Simulation summary

Within GGA-PBE, orthorhombic HfTiSi2 (space group Pmmm) is found to have a cell volume of 64.57 Å³ and a number of formula units Z of 1.
Within rev-vdW-DF2, cubic antiperovskite Ca3GeO is found to have a cell volume (Z = 1) of 103.7 Å³ and a volume per atom of 20.74 Å³.
Within optB86b-vdW, DyH2I (space group R-3m) is found to have a cell volume (hexagonal axes) of 419.0 Å³ and a number of formula units Z of 6.
rhombohedral SrB2S4 (space group R-3) was studied in HSE, where its cell volume (hexagonal axes, Z = 9) equals 1443 Å³.
Within PET-OMat-S (machine-learned potential), tetragonal Sr2Ir4CuSb3 (space group P-4m2) is found to have a cell volume (10 atoms) of 213.4 Å³.
orthorhombic Ga5Al3P8 (space group Amm2) was studied in GGA-PBEsol, where its cell volume (32 atoms) equals 647.4 Å³.
Within HSE, hexagonal Zr6ZnBi2 (space group P-62m) is found to have a cell volume of 202.8 Å³ and a number of atoms in the cell of 9.
Within r2SCAN+D3(BJ), layered perovskite Rb2MgF4 is found to have a cell volume of 222.9 Å³ and a number of atoms in the cell of 14.
Within r2SCAN+rVV10, Na2SnO2 (space group P-1) is found to have a cell volume (Z = 4) of 315.0 Å³.
Within MACE-MPA-0 (machine-learned potential), rhombohedral RbGdSe2 (space group R-3m) is found to have a cell volume (hexagonal axes) of 385.4 Å³, a number of atoms in the cell of 12 and a volume per atom of 32.12 Å³.
tetragonal USbSe (space group P4/nmm) was studied in r²SCAN, where its cell volume equals 158.3 Å³, its number of formula units Z equals 2 and its volume per atom equals 26.38 Å³.
Within MACE-MPA-0 (machine-learned potential), rhombohedral Sr2CdCu (space group R3m) is found to have a cell volume (hexagonal axes) of 438.0 Å³ and a number of atoms in the cell of 12.
Within r²SCAN, tetragonal PtGeSeTe (space group P4/mmm) is found to have a cell volume of 85.27 Å³ and a number of atoms in the cell of 4.
Mg2V3O8 (space group P63mc) was studied in r2SCAN+U, where its cell volume equals 274.0 Å³ and its number of atoms in the cell equals 26.
Within MACE-MPA-0 (machine-learned potential), orthorhombic PdCu5Ag3 (space group Imm2) is found to have a cell volume of 260.9 Å³, a number of formula units Z of 2 and a volume per atom of 14.49 Å³.
orthorhombic SrIr2Ge2 (space group Fmmm) was studied in BLYP, where its cell volume (Z = 4) equals 417.6 Å³.
Within r²SCAN, HgSe (space group P42/mnm) is found to have a cell volume of 250.2 Å³ and a number of formula units Z of 4.
Within r2SCAN+rVV10, TlDy2InSe4 (space group R-3m) is found to have a cell volume (hexagonal axes, Z = 3) of 674.6 Å³.
triclinic C4H8Br2CdO4Pb2 (space group P-1) was studied in r2SCAN+rVV10, where its cell volume equals 574.1 Å³ and its number of formula units Z equals 2.
Within DFT-LDA, La6Co2Pt (space group P-31m) is found to have a cell volume (9 atoms) of 263.5 Å³ and a volume per atom of 29.28 Å³.
hexagonal BeCo3Al8O16 (space group P63mc) was studied in r2SCAN+U, where its cell volume (56 atoms) equals 516.3 Å³.
Within GGA-PBEsol, cubic La3GaO (space group Pm-3m) is found to have a cell volume of 120.7 Å³ and a number of formula units Z of 1.
Within DFT-LDA, rhombohedral CoWF6 (space group R-3) (remark: doubtful: it relaxed to a cell whose proportions differ from the given one's by over 8%) is found to have a cell volume (hexagonal axes, Z = 3) of 270.1 Å³ and a volume per atom of 11.26 Å³.
Within PET-OMat-S+D3(BJ) (machine-learned potential), trigonal GaAlN2 (space group P3m1) is found to have a cell volume (12 atoms) of 131.4 Å³.